DFT results

When Fe2PtNi (I4/mmm) is calculated with DFT (PBEsol), the formation energy from the elements is -0.14 eV/atom.